zinc-blende ScN [F-43m]; SevenNet-0 (machine-learned potential); unit cell volume: 117.5 Å³; number of formula units Z: 4
orthorhombic Pb₅S₄Se [Immm]; PBE; unit cell volume: 553.9 Å³; number of atoms in the cell: 20; volume per atom: 27.69 Å³
rhombohedral ArNi₂O₄ [R-3m]; r²SCAN+rVV10; unit cell volume (hexagonal axes): 606.9 Å³; number of formula units Z: 6
monoclinic LiN₃ [C2/m]; r²SCANh; unit cell volume (Z = 2): 85.20 Å³
tetragonal PdZrF₈ [P4₂/m]; r²SCAN+rVV10; unit cell volume: 321.0 Å³; number of formula units Z: 2
monoclinic MoFe₃B₄ [Pm]; r2SCAN; unit cell volume: 71.04 Å³; number of atoms in the cell: 8
hexagonal CaNi₂ [P6₃/mmc]; SevenNet-0 (machine-learned potential); unit cell volume (Z = 4): 186.3 Å³; volume per atom: 15.52 Å³
tetragonal Sr₄SbTe₂Cl [I4/mmm]; SevenNet-0 (machine-learned potential); unit cell volume: 591.5 Å³; number of atoms in the cell: 16
trigonal MgHg₅S₂Te₄ [P3m1]; vdW-DF2; unit cell volume (12 atoms): 434.7 Å³; volume per atom: 36.22 Å³
rhombohedral Sr₄TeSe₃ [R3m]; r²SCAN+rVV10; unit cell volume (hexagonal axes): 1038 Å³; number of atoms in the cell: 24; volume per atom: 43.24 Å³
Rb6AsBi [P-6m2]; r2SCAN; unit cell volume: 380.8 Å³; number of formula units Z: 1
monoclinic Ca₂VTeO₆ [C2/m]; PBE; unit cell volume: 252.9 Å³; number of formula units Z: 2